First-principles data

With r²SCAN with HSE06 band edges, we obtain for a H(i) center in ZnWO3F2 (Cmcm, No. 63) (in the growth that favours it most) a formation energy (charge +1, Fermi level at VBM) of -2.86 eV, a formation energy (charge 0, Fermi level at VBM) of 1.22 eV and a formation energy (charge -1, Fermi level at VBM) of 6.20 eV.
Calculations on an Al(Zn) center in ordered Mg0.8Zn0.2O (C2/m, No. 12) (in the growth that favours it most) with r²SCAN with HSE06 band edges yield a formation energy (charge +1, Fermi level at VBM) of -2.73 eV and a formation energy (charge 0, Fermi level at VBM) of 2.64 eV.
Calculations on V on Ge's site in Ag2BeGeSe4 (I-4) (in the growth that favours it most) with r²SCAN with HSE06 band edges yield a formation energy (charge +1, Fermi level at VBM) of 0.26 eV, a formation energy (charge 0, Fermi level at VBM) of 0.67 eV and a formation energy (charge -1, Fermi level at VBM) of 1.61 eV.
Calculations on a F(Cl) center in C13H11ClCuN3 (Cmc2_1, No. 36) (in equilibrium with the phases into which the crystal would decompose) with r²SCAN+rVV10 with HSE06 band edges yield a formation energy (charge 0, Fermi level at VBM) of 0.41 eV.
Calculations on a N(Se) center in TeSe (P1, No. 1) (site 1a at 0.73 0.77 0.84, in the growth that favours it most) with r²SCAN+rVV10 with HSE06 band edges yield a formation energy (charge +3, Fermi level at VBM) of 3.58 eV, a formation energy (charge +1, Fermi level at VBM) of 3.56 eV, a formation energy (charge 0, Fermi level at VBM) of 3.60 eV and a formation energy (charge -1, Fermi level at VBM) of 3.90 eV.
Calculations on a F(Te) center in arsenopyrite-type RuSbTe (in the growth that favours it most) with r²SCAN with HSE06 band edges (remark: further charges may be stable) yield a formation energy (charge +1, Fermi level at VBM) of 2.06 eV, a formation energy (charge 0, Fermi level at VBM) of 2.58 eV and a formation energy (charge -1, Fermi level at VBM) of 3.05 eV.
With r²SCAN with HSE06 band edges, we obtain for an As(Se) center in 2H-ZnSe (in the growth that favours it most) (remark: further charges may be stable) a formation energy (charge +3, Fermi level at VBM) of 1.64 eV, a formation energy (charge +1, Fermi level at VBM) of 1.08 eV, a formation energy (charge 0, Fermi level at VBM) of 0.99 eV and a formation energy (charge -1, Fermi level at VBM) of 1.69 eV.
With r²SCAN+rVV10 with HSE06 band edges, we obtain for a V(Sn) center in RbSn2Br5 (I4/mcm, No. 140) (in the growth that favours it most) (remark: further charges may be stable) a formation energy (charge 0, Fermi level at VBM) of 1.69 eV, a formation energy (charge -1, Fermi level at VBM) of 2.56 eV and a formation energy (charge -2, Fermi level at VBM) of 3.57 eV.
Calculations on S on Si's site in olivine-type Mg2SiS4 (Pnma) (in the growth that favours it most) with r²SCAN with HSE06 band edges yield a formation energy (charge -4, Fermi level at VBM) of 14.06 eV.
With r²SCAN with HSE06 band edges, we obtain for a Ti(Bi) center in Bi12TiO20 (I23, No. 197) (in the growth that favours it most) (remark: further charges may be stable) a formation energy (charge 0, Fermi level at VBM) of 2.21 eV and a formation energy (charge -1, Fermi level at VBM) of 6.07 eV.
With r²SCAN with HSE06 band edges, we obtain for a N(S) center in Cu10Te4S13 (Cm, No. 8) (site 2a at 0.96 0 0.22, in the growth that favours it most) (remark: further charges may be stable) a formation energy (charge -1, Fermi level at VBM) of 3.90 eV.
Calculations on Ag vacancy in Sr2YAg5S6 (C2/m) (site 4i at 0.35 0 0.04, in the growth that favours it most) with r²SCAN with HSE06 band edges yield a formation energy (charge 0, Fermi level at VBM) of 1.12 eV and a formation energy (charge -1, Fermi level at VBM) of 1.18 eV.